We ran r²SCAN on Ga8Ge (Fmmm) and found that its spectral width of the hyperbolic region is 0.00 eV, its CIE 1976 a,b chroma is 1, its lightness in CIE L*a*b* colour space is 95, its a* (+ red, − green) is 0.00, its CIELAB b* is 0.0 and its minimum principal-axis plasma energy ħω_p,min is 9.03 eV. We ran r²SCAN on MgAl<sub>2</sub>Zr<sub>7</sub>N<sub>11</sub> (Cm, No. 8) and found that its spectral width of the hyperbolic region is 0.27 eV, its CIE 1976 a,b chroma is 9, its lightness in CIE L*a*b* colour space is 50, its a* (+ red, − green) is -2, its CIELAB b* is -8 and its minimum principal-axis plasma energy ħω_p,min is 0.12 eV.